formula; symmetry; functional; result
CoMnSe2; P-4m2, #115; r²SCAN+rVV10; "mean on site force constant (Co) 90 N/m; mean on site force constant (Mn) 130 N/m; mean on site force constant (Se) 110 N/m"
Sm3SbO3; C2/m, #12; DFT-r2SCAN; "mean on site force constant (Sm) 177 N/m; mean on site force constant (Sb) 87 N/m; mean on site force constant (O) 142 N/m"
CoAl2Si2; C2/m, #12; DFT-r2SCAN; "mean on site force constant (Co) 209 N/m; mean on site force constant (Al) 116 N/m; mean on site force constant (Si) 156 N/m"
BaP8; P-1, #2; DFT-r2SCAN; "mean on site force constant (Ba) 58 N/m; mean on site force constant (P) 185 N/m"
K6CoS4; P6_3mc, #186; r²SCAN+rVV10; "mean on site force constant (K) 37 N/m; mean on site force constant (Co) 110 N/m; mean on site force constant (S) 73 N/m"
CoSnO3; R-3, #148; r²SCAN+U; "mean on site force constant (Co) 157 N/m; mean on site force constant (Sn) 423 N/m; mean on site force constant (O) 207 N/m"
Ca3Ce2ZrN6; C2/m, #12; DFT-r2SCAN; "mean on site force constant (Ca) 122 N/m; mean on site force constant (Ce) 255 N/m; mean on site force constant (Zr) 229 N/m; mean on site force constant (N) 125 N/m"
Na2Pd3O4; Immm, #71; DFT-r2SCAN; "mean on site force constant (Na) 62 N/m; mean on site force constant (Pd) 328 N/m; mean on site force constant (O) 207 N/m"